Q: What does r2SCAN give for MoCrB₃ [No. 63]?
A: The energy above hull is 63 meV/atom, the cohesive energy is 5.91 eV/atom, the states at Fermi level is 0.34 per eV per atom, the unenhanced Sommerfeld coefficient is 4.00 mJ/(mol K²) and the density is 6.90 g/cm³.

Task: estimate the r2SCAN result for Y3InS6 [Pnnm].
Answer: vibrational entropy (50 K) 24 J/(mol K), vibrational entropy (100 K) 89 J/(mol K), vibrational entropy (200 K) 212 J/(mol K), vibrational entropy (298 K) 300 J/(mol K), vibrational entropy (600 K) 466 J/(mol K) and vibrational entropy (1000 K) 592 J/(mol K)

Q: What does r2SCAN give for Ga₂Al₅ [No. 15]?
A: The energy above hull is 89 meV/atom, the cohesive energy is 3.29 eV/atom, the states at Fermi level is 0.38 per eV per atom, the unenhanced Sommerfeld coefficient is 6.30 mJ/(mol K²) and the density is 3.93 g/cm³.

Task: estimate the r2SCAN result for FePd2Au2 [I4/mmm].
Answer: energy above hull 3 meV/atom, cohesive energy 4.07 eV/atom, states at Fermi level 0.40 per eV per atom, unenhanced Sommerfeld coefficient 4.70 mJ/(mol K²), density 14.12 g/cm³ and formation energy with spin-orbit coupling -0.128 eV/atom